{"formula": "Ti-Co-Pt compound TiCo3Pt5", "sg": "#44", "xc": "DFT-r2SCAN", "volume of the conventional unit cell [Å³]": 252.7, "number of formula units Z": 2}